Simulation summary

When Mg6NiPtPd4 (#139) is calculated with DFT-HSE06, the volume of the unit cell is 370.3 Å³ and the number of atoms in the cell is 24.
We ran DFT (LDA) on ScGaO3 (#194) and found that its volume of the unit cell (10 atoms) is 107.0 Å³.
We ran r2SCANh on Rb3Ta2AsS11 (Cc) and found that its volume of the unit cell (Z = 4) is 1844 Å³.
We ran DFT-r2SCAN on ThMnFeGa2 (#119) and found that its volume of the unit cell (Z = 2) is 186.1 Å³.
We ran vdW-DF-cx on PtWSe2Te2 (#6) and found that its volume of the unit cell (Z = 1) is 142.1 Å³ and its volume per atom is 23.69 Å³.
We ran PET-MAD-S 1.6 (machine-learned potential) on Cd2Zn3S3Te2 (#160) and found that its volume of the unit cell (hexagonal axes) is 758.4 Å³, its number of formula units Z is 3 and its volume per atom is 25.28 Å³.
When Ba2Mn2As2O (#12) is calculated with DFT-r2SCAN, the volume of the unit cell is 323.4 Å³ and the number of atoms in the cell is 14.
We ran DFT-r2SCAN on TaW4N5 (#38) and found that its volume of the unit cell (Z = 2) is 205.9 Å³ and its volume per atom is 10.29 Å³.
We ran DFT-PBEsol on CuIn31P31I (#160) and found that its volume of the unit cell (hexagonal axes, 192 atoms) is 4884 Å³.
When Sc3Zr (I4/mmm) is calculated with DFT-r2SCAN, the volume of the unit cell (Z = 2) is 192.9 Å³.
We ran DFT (LDA) on CdO (cadmium(II) oxide) (#225) and found that its volume of the unit cell is 100.5 Å³ and its number of atoms in the cell is 8.
We ran DFT-PBEsol on Ca2NiCd3Ga4 (#115) and found that its volume of the unit cell (10 atoms) is 203.7 Å³ and its volume per atom is 20.37 Å³.